Simulation summary

Crystal, Space group, Case, Functional, Remark, Defect magnetic moment μ in the q = -1 state [μB]
alpha-Al2O3, R-3c, C on Al's site next to a vacancy of O, HSE, C_Al–v_O(-1) can rearrange into a lower defect; C_Al–v_O can rearrange into a lower defect, 2